Calculated properties

We ran EAM (force field) on cubic intermetallic Pt3Au (Pm-3m) and found that its unit cell volume (4 atoms) is 62.02 Å³. We ran DFT-r2SCAN on orthorhombic niobium tin germanide Nb10Sn3Ge3 (Fmm2) and found that its volume of the conventional unit cell is 1148 Å³ and its number of formula units Z is 4. We ran DFT-r2SCAN on tetragonal strontium ruthenium nitride Sr2RuN2 (I4/mmm) and found that its unit cell volume (10 atoms) is 192.3 Å³. We ran DFT-r2SCAN on tetragonal intermetallic Ti2Ag (I4/mmm) and found that its conventional cell volume is 102.4 Å³ and its number of atoms in the cell is 6. We ran rev-vdW-DF2 on Cd6S5Se (P31m) and found that its volume of the unit cell (Z = 1) is 317.8 Å³. When trigonal hafnium tin oxide Hf2SnO6 (P-3m1) is calculated with DFT-PBEsol, the volume of the unit cell (Z = 1) is 97.04 Å³. When triclinic Cu1 Hg1 Na1 S1 Se3 Sn1 (P1) is calculated with SevenNet-0 (machine-learned potential), the unit cell volume (8 atoms) is 220.1 Å³. When orthorhombic francium cesium platinum hydride FrCsPtH2 (Cmcm) is calculated with PET-MAD-S 1.6 (machine-learned potential) (remark: doubtful: it relaxed to a cell whose proportions differ from the given one's by over 8%), the cell volume (20 atoms) is 570.9 Å³. We ran DFT-r2SCAN on tetragonal intermetallic HfCuAg2 (P4/nmm) and found that its cell volume (80 atoms) is 1364 Å³ and its volume per atom is 17.05 Å³. We ran DFT-PBEsol on MgInBi (F-43m) and found that its unit-cell volume (Z = 4) is 343.8 Å³. When hexagonal tantalum tungsten nitride Ta4WN5 (P-6m2) is calculated with PET-OMat-S (machine-learned potential), the unit cell volume is 108.5 Å³ and the number of atoms in the cell is 10. We ran r²SCAN+rVV10 on TaNi2Ga (P4/mmm) and found that its volume of the unit cell is 51.20 Å³, its number of atoms in the cell is 4 and its volume per atom is 12.80 Å³.